Calculated properties

According to BEEF-vdW, AgRb$_2$S$_4$V (Fddd) has a volume of the unit cell (Z = 8) of 1944 Å³ and a volume per atom of 30.38 Å³.